## Ni12Al11Si [P3]
r2SCAN results
bulk modulus B0: 174 GPa

## PtPdGeSi [P4mm]
r2SCAN results
bulk modulus B0: 159 GPa

## Nb2WSiGe5 [C2]
r2SCAN results
bulk modulus B0: 170 GPa

## SrCa2Ga2Si2 [Immm]
r2SCAN results
bulk modulus B0: 54 GPa

## SrNi2GeN [Cmcm]
r2SCAN results
bulk modulus B0: 112 GPa

## SrRhGe2 [Cmcm]
r2SCAN results
bulk modulus B0: 85 GPa

## Sr2AuP [R3m]
PET-OMat-S (machine-learned potential) results
bulk modulus B0: 27 GPa

## Ti2CrCoPt2Al2 [P-4m2]
r2SCAN results
bulk modulus B0: 188 GPa

## Ba12PtAu6 [R-3]
r2SCAN results
bulk modulus B0: 21 GPa

## inverse perovskite Ba3PbO
PBEsol results
bulk modulus B0: 40 GPa

## Sc4Co3Pt [R-3m]
r2SCAN results
bulk modulus B0: 113 GPa

## Zn4NiSe5 [P1]
r2SCAN results
bulk modulus B0: 64 GPa